Computed values

PBEsol+DMFT gives Zn2GeVP4 in I-4, tetragonal (on the lattice of Zn2GeSiP4) a highest long-lived on-site d-electron moment in the paramagnetic (PM) phase of 0.998 μB, a largest instantaneous d-shell magnetic moment of 2.009 μB and a mass enhancement factor of 2.090.
PBEsol+DMFT predicts that Hf3TiMn3Ir in Pmmm, orthorhombic has a highest long-lived on-site d-electron moment in the paramagnetic (PM) phase of 0.532 μB, a largest instantaneous d-shell magnetic moment of 1.944 μB and a mass enhancement factor of 1.452.
PBEsol+DMFT gives Mg2Sc2MnS6(110) in C2/m, monoclinic (10.4 Å film) a highest long-lived on-site d-electron moment in the paramagnetic (PM) phase of 4.763 μB and a largest instantaneous d-shell magnetic moment of 4.788 μB.
PBEsol+DMFT gives CrTiSi3C5 in P3m1, trigonal (+1% biaxial strain in the (0001) plane, other dimensions held) a highest long-lived on-site d-electron moment in the paramagnetic (PM) phase of 1.858 μB and a largest instantaneous d-shell magnetic moment of 2.454 μB.